First-principles data

Calculations on orthorhombic ZnGeN<sub>2</sub> with G0W0 from r2SCAN yield a computed difference between the direct and fundamental G0W0 band gaps without excitonic effects of 0.00 eV.

With G0W0 from r2SCAN, we obtain for stibiocolumbite (NbSbO<sub>4</sub>) a computed difference between the direct and fundamental G0W0 band gaps without excitonic effects of 0.20 eV.

Calculations on tetragonal HfSiO<sub>4</sub> (I4<sub>1</sub>/amd) with G0W0 from r2SCAN yield a computed difference between the direct and fundamental G0W0 band gaps without excitonic effects of 0.39 eV.

With G0W0 from r2SCAN, we obtain for monoclinic C<sub>5</sub>H<sub>5</sub>N<sub>3</sub>S<sub>3</sub> (C2/c) a computed difference between the direct and fundamental G0W0 band gaps without excitonic effects of 0.07 eV.